When Sc5Sn2Bi2 (space group Cmce, orthorhombic) is calculated with r2SCAN+rVV10, the elongation of the Wulff shape is 1.03, the particle flatness (Wulff model) is 1.281, the area fraction of the dominant facet family in the Wulff shape is 27 %, the weighted surface energy of the Wulff shape is 1.09 J m⁻², the formation energy of a 5 nm nanoparticle is -0.605 eV atom⁻¹ and the Wulff crystal sphericity is 0.94.
We ran r2SCAN on Hf2Se3 (space group Cc, monoclinic) and found that its elongation of the Wulff shape is 1.12, its particle flatness (Wulff model) is 1.045, its area fraction of the dominant facet family in the Wulff shape is 20 %, its weighted surface energy of the Wulff shape is 0.71 J m⁻², its formation energy of a 5 nm nanoparticle is -1.318 eV atom⁻¹ and its Wulff crystal sphericity is 0.93.